When a (11-1)-oriented surface of Cu2Ga2TeS3 (C2) (top layer CuGaTeS, then Cu, from the bulk band edges) is calculated with hybrid DFT (HSE06), the surface ionization energy is 5.6 eV.

When a (111)-oriented surface of CaY2O4 (calcium yttrium oxide) (Fd-3m) (top layer half a plane of Y, then Ca, from the bulk band edges) is calculated with hybrid DFT (HSE06), the surface ionization energy is 4.1 eV.

We ran hybrid DFT (HSE06) on a (110)-oriented surface of cubic perovskite CsSrF3 (top layer half a plane of F, then CsSrF, from the bulk band edges) and found that its surface ionization energy is 8.9 eV.

When a (10-1)-oriented surface of Mg2ZnO3 (magnesium zinc oxide) (C2/m) is calculated with DFT (r2SCAN), the surface ionization energy is 5.2 eV.

We ran r2SCAN+rVV10 on the (110) surface of CdGe2O5 (P-1) and found that its surface ionization energy is 7.3 eV.

When a (110)-oriented surface of ordered Mg0.75Zn0.25Se (P-43m) (top layer MgZnSe2, then Mg2Se2, from the bulk band edges) is calculated with r2SCAN+rVV10, the surface ionization energy is 6.6 eV.

When a (100)-oriented surface of LiBa2ReN4 (lithium barium rhenium nitride) (P21/m) (top layer 2 N, then Ba, from the bulk band edges) is calculated with hybrid DFT (HSE06), the surface ionization energy is 4.9 eV.

We ran DFT (r2SCAN) on a (010)-oriented surface of CaZn3F8 (calcium zinc fluoride) (Cm) (top layer CaZn3F8, then CaZn3F8, from the bulk band edges) and found that its surface ionization energy is 7.6 eV.

We ran hybrid DFT (HSE06) on a (101)-oriented surface of Ca3As4 (calcium arsenide) (Fdd2) (top layer As, then As and 2 Ca, from the bulk band edges) and found that its surface ionization energy is 4.1 eV.

When a (21-30)-oriented surface of ordered Mg0.125Zn0.875O (P3m1) (top layer Zn2O2, then Zn2O2 and Zn2O2, from the bulk band edges) is calculated with hybrid DFT (HSE06), the surface ionization energy is 7.1 eV.

When a (11-20)-oriented surface of Pb3SnS3Se (R3m) (t_film = 4.2 Å) is calculated with HISS+SOC, the surface ionization energy is 5.4 eV.

We ran DFT (r2SCAN) on a (100)-oriented surface of pyrite-type CdSe2 and found that its surface ionization energy is 5.2 eV.

When a (100)-oriented surface of CuAlGeS4 (I-4) is calculated with DFT (r2SCAN), the surface ionization energy is 6.0 eV.

We ran hybrid DFT (HSE06) on the (10-11) surface of SrRuTaO6 (P312) (ending in 2 O over Ta, from the bulk band edges) and found that its surface ionization energy is 7.6 eV.

When a (0001)-oriented surface of NiPd3O8 (nickel palladium oxide) (P-3m1) (spin polarization neglected) is calculated with DFT (r2SCAN), the surface ionization energy is 8.0 eV.

We ran hybrid DFT (HSE06) on a (100)-oriented surface of Cs3CdCl5 (cesium cadmium chloride) (I4/mcm) (top layer CsCl2, then CsCdCl, from the bulk band edges) and found that its surface ionization energy is 6.6 eV.

We ran SOGGA on a (100)-oriented surface of Sr2ZnPAs (P21/m) (t_film = 7.0 Å) and found that its surface ionization energy is 3.0 eV.

We ran hybrid DFT (HSE06) on the (110) surface of MgNiO2 (P4/mmm) (ending in MgNiO2 over MgNiO2, from the bulk band edges) and found that its surface ionization energy is 5.7 eV.

We ran r2SCAN+rVV10 on the (001) surface of OsBr4 (Pbca) (ending in 2 Br over Os, from the bulk band edges) and found that its surface ionization energy is 6.2 eV.

When a (100)-oriented surface of Hg6Ga2Se9 (mercury gallium selenide) (P-4n2) is calculated with DFT (r2SCAN), the surface ionization energy is 5.9 eV.

We ran DFT-PBEsol on a (100)-oriented surface of Mg2C3 (magnesium carbide) (C2/m) (t_film = 4.7 Å) and found that its surface ionization energy is 4.4 eV.

We ran r2SCAN+rVV10 on a (100)-oriented surface of La3NTe3 (Pnma) and found that its surface ionization energy is 5.1 eV.

When a (0001)-oriented surface of CsPt2As3 (cesium platinum arsenide) (R-3m) is calculated with DFT (r2SCAN), the surface ionization energy is 2.5 eV.

When a (10-1)-oriented surface of Ir3Si5 (iridium silicide) (P21/c) (top layer 4 Si, then Ir, from the bulk band edges) is calculated with hybrid DFT (HSE06), the surface ionization energy is 5.2 eV.